Computed values

At the MACE-MPA-0 (machine-learned potential) level, Ca2Pd3In (R-3m) shows a G_Hill of 31.61 GPa, a Hill Young's modulus EH of 82.54 GPa, a single-crystal elastic constant C11 of 117.5 GPa, a single-crystal elastic constant C12 of 34.48 GPa, a single-crystal elastic constant C13 of 50.02 GPa and a single-crystal elastic constant C33 of 138.2 GPa. According to MACE-MPA-0 (machine-learned potential), Zn2GaNO2 (Cmc21) has a minimum optical phonon frequency ω_min at the Γ point (imaginary modes negative) of 99.07 cm-1. According to r2SCAN, Ni₂PtAu (Pmmm, no. 47) has a spectral reflectance R(λ) at 450 nm of 58 %, a spectral reflectance R(λ) at 550 nm of 64 %, a spectral reflectance R(λ) at 633 nm of 69 % and a spectral reflectance R(λ) at 650 nm of 69 %. According to r2SCAN, PdCuAs6 (C2/m) has a 4d-projected local density of states at the Fermi level per eV per palladium atom of 0.43, a 3d-projected local density of states at the Fermi level per eV per copper atom of 0.36, a 4s-projected local density of states at the Fermi level per eV per arsenic atom of 0.062 and a 4p-projected local density of states at the Fermi level per eV per arsenic atom of 0.39. According to r2SCAN, BaSrZnO₃ (Cmcm, no. 63) has a barium 5p occupation number per atom of 5.9, a centroid of the occupied Ba 5p PDOS (E_VBM = 0) of -11.11 eV, a zinc 3d occupation number per atom of 9.9, a centroid of the occupied Zn 3d PDOS (E_VBM = 0) of -5.07 eV, an oxygen 2p occupation number per atom of 5.4 and a centroid of the occupied O 2p PDOS (E_VBM = 0) of -1.31 eV. At the r2SCAN+rVV10 level, C₁₅H₇NO₃S (P-1, no. 2) shows an electron mass 5° off the ab-plane normal of 2.2 m_0, an electron effective mass along an axis tilted 7 degrees from [1−10] of 17 m_0 and an electron effective mass along an axis tilted 4 degrees from [110] of 25 m_0. At the r2SCAN+rVV10 level, ordered BCl₂I (Pm, no. 6) shows an energy above the convex hull of 24 meV per atom, a cohesive energy per atom of 3.38 eV atom⁻¹, a ρ of 2.74 g/cm³ and a formation enthalpy with spin-orbit coupling of -0.775 eV atom⁻¹. At the WC level, ordered Na₀.₅Li₁.₅Te (P-4m2, no. 115) shows a theoretical direct gap Eg,dir of 2.702 eV.